When PuCuCaSe3 (Cmcm) is calculated with DFT-r2SCAN, the mean Bader effective charge Q_B of Ca is 1.53 e, the mean Bader effective charge Q_B of Cu is 0.28 e, the mean Bader effective charge Q_B of Pu is 1.69 e and the mean Bader effective charge Q_B of Se is -1.17 e. When PuHgRbS3 (Cmcm) is calculated with r2SCAN+rVV10, the mean Bader effective charge Q_B of Rb is 0.84 e, the mean Bader effective charge Q_B of Hg is 0.37 e, the mean Bader effective charge Q_B of Pu is 1.81 e and the mean Bader effective charge Q_B of S is -1.01 e.